Within DFT (r2SCAN), triclinic ZnCd$_{3}$Ge$_{2}$Si$_{2}$O$_{12}$ (P1, #1) is found to have a unit cell volume of 191.1 Å³, a number of atoms in the cell of 20 and a volume per atom of 9.556 Å³.

Within DFT (r2SCAN), tetragonal PbGeF$_{8}$ (I4$_{1}$/amd, #141) is found to have a unit cell volume of 520.4 Å³ and a number of atoms in the cell of 40.

Within BLYP, theta-tantalum(III) nitride (P$\bar{6}$m2, #187) is found to have a unit cell volume of 22.62 Å³, a number of formula units Z of 1 and a volume per atom of 11.31 Å³.

Within r²SCAN+rVV10, monoclinic Rb$_{2}$USb$_{2}$S$_{6}$ (C2/m, #12) is found to have a unit cell volume (22 atoms) of 651.4 Å³ and a volume per atom of 29.61 Å³.

cubic VSi (P2$_{1}$3, #198) was studied in DFT (r2SCAN), where its unit cell volume (8 atoms) equals 104.6 Å³.

Within DFT (PBEsol), L10 CuNi (P4/mmm) is found to have a unit cell volume (Z = 1) of 21.55 Å³.

Al2PAs (R3m) was studied in MACE-MPA-0 (machine-learned potential), where its unit cell volume (hexagonal axes) equals 263.2 Å³, its number of atoms in the cell equals 12 and its volume per atom equals 21.93 Å³.

triclinic C$_{2}$H$_{10}$ClFeN$_{6}$O$_{3}$S$_{2}$ (P$\bar{1}$, #2) was studied in r²SCAN+rVV10, where its unit cell volume equals 577.0 Å³ and its number of atoms in the cell equals 50.

Within r²SCAN+rVV10, rhombohedral Cu$_{3}$TaTe$_{3}$S (R3m, #160) is found to have a unit cell volume (hexagonal axes) of 584.9 Å³, a number of formula units Z of 3 and a volume per atom of 24.37 Å³.

Within SCAN, rock-salt manganous oxide (Fm$\bar{3}$m, #225) is found to have a unit cell volume (8 atoms) of 85.68 Å³.

Within DFT (r2SCAN), MgV8O9 (P-1) is found to have a unit cell volume of 350.3 Å³, a number of formula units Z of 2 and a volume per atom of 9.730 Å³.

Within PBEsol+D3, Ca2SiCO6 (R32) is found to have a unit cell volume (hexagonal axes, 30 atoms) of 382.2 Å³.

rhombohedral LiZnN (lithium zinc nitride) (R3m, #160) was studied in PET-OMat-S (machine-learned potential), where its unit cell volume (hexagonal axes) equals 222.1 Å³, its number of atoms in the cell equals 18 and its volume per atom equals 12.34 Å³.

monoclinic TbBiNb$_{2}$O$_{8}$ (C2, #5) was studied in DFT (r2SCAN), where its unit cell volume (24 atoms) equals 307.4 Å³ and its volume per atom equals 12.81 Å³.

Within DFT (PBEsol), Pd4Al3In5 (P-43m) is found to have a unit cell volume of 238.3 Å³ and a number of atoms in the cell of 12.

Within DFT (r2SCAN), cubic Lu$_{3}$AlN (Pm$\bar{3}$m, #221) is found to have a unit cell volume (5 atoms) of 98.62 Å³.

monoclinic Al$_{4}$N$_{3}$P (Pm, #6) was studied in TPSS, where its unit cell volume equals 100.8 Å³ and its number of atoms in the cell equals 8.

monoclinic CsNCl (P2$_{1}$/c, #14) was studied in r²SCAN+rVV10, where its unit cell volume (12 atoms) equals 461.3 Å³ and its volume per atom equals 38.44 Å³.

hexagonal Cd$_{3}$PAs (P$\bar{6}$m2, #187) was studied in DFT (PBEsol), where its unit cell volume equals 125.6 Å³ and its number of formula units Z equals 1.

rock-salt AgF (Fm-3m) was studied in HSEsol, where its unit cell volume equals 117.4 Å³ and its number of formula units Z equals 4.

Within r²SCAN+rVV10, Sr3Hg2Sb4 (C2/m) is found to have a unit cell volume of 556.0 Å³ and a number of atoms in the cell of 18.

Within hybrid DFT (HSE06), stannite CZGeSe is found to have a unit cell volume (16 atoms) of 353.8 Å³ and a volume per atom of 22.11 Å³.

IrCuNiAl3 (P4mm) was studied in DFT (PBEsol), where its unit cell volume equals 76.05 Å³, its number of formula units Z equals 1 and its volume per atom equals 12.67 Å³.

cubic TaMnFeSn (F$\bar{4}$3m, #216) was studied in HISS, where its unit cell volume (Z = 4) equals 221.2 Å³.